Calculated properties

AuAgCs2Se2 (space group No. 187) | r2SCAN | G_VRH 14.82 GPa | VRH Young's modulus 38.62 GPa | c11 67.09 GPa | c12 41.08 GPa | c13 13.66 GPa | c33 42.37 GPa
GaHg2AgTe4 (space group No. 121), (001) in-plane biaxial strain of +2.4% | BEEF-vdW | E_strain 3.841 meV/atom | mean in-plane stress (negative in compression) 0.725 GPa
titanium orthosilicate (space group No. 65) | LDA | V/N 8.9 Å3/atom
β-InSe (space group P63/mmc) | vdW-DF3-opt2 | net spin moment 0.00 μB per atom
Sc2GeTe4 (space group No. 12), V_Ge⁰ center, Ge-rich | r2SCAN+rVV10 | ΔEf without atomic relaxation 0.35 eV | variation of the total magnetic moment 0.0 μB
tetragonal Cu2ZnSnSe4(100) contacted by tetragonal Sr2Nb5O9(001) | r2SCAN+rVV10 with HSE06 band edges (remark: this method failed a lab check: a barrier's change between two metals on one substrate) | n-type barrier height 0.253 eV | p-type barrier height 0.510 eV
manganous sulfate (space group No. 31), for T = 300 K | r2SCAN+U | phonon thermal conductivity along the a axis 2.9 W/m·K | b-axis lattice thermal conductivity 2.6 W/m·K | LTC along the c-axis 3.0 W/m·K
black elemental phosphorus | r2SCAN+rVV10 | CIELAB lightness L* 67 | a* 1 | CIE b* -2 | colour coordinate C* (CIELAB) 3